Calculated properties

Crystal & Functional & Remark & Result \\
\hline
anti-CdI2-structured Ta$_2$C(01$\bar{1}$2)/Zr(0001) interface & r2SCAN+rVV10 & - & interfacial work of separation 4.05 J/m^2; work of adhesion (lesser of the work of separation and twice the metal surface energy) 3.90 J/m^2; wetting angle θ 0 degrees; interfacial spacing d 1.84 Å \\
I4/mmm K2MgH4(001) on I-4 Cu2ZnSnS4(100) & r2SCAN+rVV10 & - & interfacial work of separation 0.836 J/m^2; smallest cross-interface atomic separation 1.38 Å; interfacial dipole energy -2.69 eV \\
orthorhombic PdF$_4$(110) on top of trigonal AgScSe$_2$(10$\bar{1}$0) & r2SCAN+rVV10 & - & interfacial work of separation 3.46 J/m^2; smallest cross-interface atomic separation 1.94 Å; interfacial dipole energy 2.63 eV \\
orthorhombic Rb$_2$PtS$_2$(011) on top of tetragonal AlGaAs$_2$(100) [zincblende (110)] & r2SCAN+rVV10 & - & interfacial work of separation 0.262 J/m^2; smallest cross-interface atomic separation 3.36 Å; interfacial dipole energy -1.18 eV \\
tetragonal W$_5$Si$_3$(110) on top of hexagonal CdSe(11$\bar{2}$0) & r2SCAN+rVV10 & this method failed a lab check: work of separation & interfacial work of separation 1.76 J/m^2 \\
cubic antiperovskite Ca$_3$PN(110) on top of cubic GaAs(110) & r2SCAN+rVV10 & - & interfacial work of separation 0.715 J/m^2; smallest cross-interface atomic separation 2.91 Å \\
hexagonal Ti(0001) on top of cubic TiN(100), lattice match 2 & r2SCAN+rVV10 & - & interfacial work of separation 3.34 J/m^2; smallest cross-interface atomic separation 2.05 Å; contact potential difference Φ(Ti) − Φ(TiN) 1.83 eV \\
tetragonal Sn(110) on top of tetragonal Nb$_5$Te$_4$(110), lattice match 2 & r2SCAN+rVV10 & - & interfacial work of separation 0.885 J/m^2; smallest cross-interface atomic separation 2.90 Å; contact potential difference Φ(Sn) − Φ(Nb$_5$Te$_4$) 0.493 eV \\
cubic GaAs(110) on top of tetragonal AlGaAs$_2$(112) [zincblende (110)], lattice match 2 & r2SCAN+rVV10 & - & interfacial work of separation 1.79 J/m^2; min. cross-interface atomic distance 2.45 Å; dipole at the interface -0.01 eV \\
Cmcm ScSi(010) on Pm-3m RbHgF3(110) & r2SCAN+rVV10 & this method failed a lab check: work of separation & interfacial work of separation 3.07 J/m^2 \\
Pnma SrCO3(101) on P42/nmc ZrO2(100), fit 2 & r2SCAN+rVV10 & - & interfacial work of separation 1.09 J/m^2; smallest cross-interface atomic separation 2.23 Å; interfacial dipole energy -1.07 eV \\
P42/mnm SnO2(100) on P-3m1 CaZn2P2(10-11) & r2SCAN+rVV10 & - & interfacial work of separation 0.775 J/m^2; smallest cross-interface atomic separation 2.10 Å; interfacial dipole energy 1.74 eV \\
fluorite-structured ThO$_2$(111)/Cu(001) interface & r2SCAN+rVV10 & this method failed a lab check: a work of adhesion's change between two substrates & interfacial work of separation 1.04 J/m^2; work of adhesion (lesser of the work of separation and twice the metal surface energy) 1.04 J/m^2; wetting angle θ 119 degrees \\
tetragonal AlInAs$_2$(100) [zincblende (110)] on top of hexagonal BN(0001) & r2SCAN+rVV10 & - & interfacial work of separation 0.247 J/m^2; smallest cross-interface atomic separation 3.47 Å; interfacial dipole energy 0.195 eV \\
tetragonal BaWO$_4$(001) on top of cubic Ge(100) & r2SCAN+rVV10 & - & interfacial work of separation 0.645 J/m^2; smallest cross-interface atomic separation 2.01 Å; interfacial dipole energy -1.31 eV \\
orthorhombic ThSe$_2$(001) on top of orthorhombic Cs$_2$S$_3$(110) & r2SCAN+rVV10 & - & interfacial work of separation 0.68 J/m^2; smallest cross-interface atomic separation 2.90 Å; interfacial dipole energy 1.89 eV \\
cubic Ge(100) on top of cubic CsH(100) & r2SCAN+rVV10 & - & interfacial work of separation 0.97 J/m^2; smallest cross-interface atomic separation 1.58 Å; interfacial dipole energy 2.82 eV \\
P63/mmc Zn(0001) on R-3m Bi(0001) & r2SCAN+rVV10 & - & interfacial work of separation 0.59 J/m^2; smallest cross-interface atomic separation 2.91 Å; contact potential difference Φ(Zn) − Φ(Bi) 0.08 eV \\
Sn-terminated 211 MAX-structured Zr$_2$SnC(0001)/Tl(0001) interface & r2SCAN+rVV10 & - & interfacial work of separation 1.39 J/m^2; work of adhesion (lesser of the work of separation and twice the metal surface energy) 0.938 J/m^2; wetting angle θ 0 degrees; interfacial spacing d 2.91 Å \\
cubic TmMg(110) on top of trigonal BaMg$_2$Bi$_2$(0001) & r2SCAN+rVV10 & this method failed a lab check: work of separation & interfacial work of separation 1.21 J/m^2 \\
cubic YNiBi(110) on top of cubic PbSe(110) & r2SCAN+rVV10 & - & interfacial work of separation 1.88 J/m^2; smallest cross-interface atomic separation 2.48 Å \\
P63/mcm Y5Si3(0001) on P3121 AlPO4(0001) & r2SCAN+rVV10 & this method failed a lab check: work of separation & interfacial work of separation 2.66 J/m^2 \\
orthorhombic BiVO$_4$(010) on top of HfO$_2$(010) [Pbca] & r2SCAN+rVV10 & - & interfacial work of separation 2.10 J/m^2; smallest cross-interface atomic separation 2.12 Å; interfacial dipole energy -0.09 eV \\
Re(0001) on Ta-ended Ta2N(0001) (ε-Fe2N structure) & r2SCAN+rVV10 & - & interfacial work of separation 6.04 J/m^2; work of adhesion (lesser of the work of separation and twice the metal surface energy) 6.04 J/m^2; wetting angle θ 28.0 degrees; interfacial spacing d 2.19 Å \\